Task: estimate the r2SCAN result for MnSe [P6_3/mmc] (remark: not the ground state; doubtful: it relaxed to a cell whose proportions differ from the given one's by over 8%).
Answer: unit-cell volume (Z = 2) 82.74 Å³

Q: What does r2SCAN give for Sc3RhZn2 [Cmmm]?
A: The cell volume is 213.8 Å³ and the number of formula units Z is 2.

Q: What does r2SCAN give for AuPdRbCl4 [Pnma]?
A: The cell volume V is 853.2 Å³, the number of formula units Z is 4 and the volume per atom is 30.47 Å³.

Q: What does r2SCAN give for Sr2ZnTeO6 [P21/c]?
A: The volume of the conventional unit cell (20 atoms) is 251.6 Å³.

Q: What does PET-OMat-S (machine-learned potential) give for NbAg2LiSe3S [Cm]?
A: The unit-cell volume is 475.1 Å³ and the number of atoms in the cell is 16.

Task: estimate the r2SCAN result for Fe2Zn3SiS8 [Aem2].
Answer: cell volume V 1157 Å³, number of formula units Z 4 and volume per atom 20.66 Å³

Q: What does PBEsol give for Zn2TiMg [Fm-3m]?
A: The unit-cell volume (16 atoms) is 249.8 Å³.

Task: estimate the CHGNet 0.3.0 (machine-learned potential) result for beta-Ti.
Answer: volume of the conventional unit cell 34.97 Å³, number of atoms in the cell 2 and volume per atom 17.48 Å³

Q: What does r2SCAN give for NbRbCsCl4Br2 [I-4m2]?
A: The unit cell volume is 563.2 Å³ and the number of atoms in the cell is 18.

Q: What does PET-MAD-S 1.6 (machine-learned potential) give for VMoC2 [Pmma]?
A: The unit cell volume is 79.25 Å³ and the number of formula units Z is 2.

Task: estimate the PBEsol result for Nb3SrBa2O9 [P-3m1].
Answer: volume of the conventional unit cell (15 atoms) 200.6 Å³

Task: estimate the PBEsol result for Nb3Ti5 [P4/mmm].
Answer: volume of the conventional unit cell 134.5 Å³ and number of formula units Z 1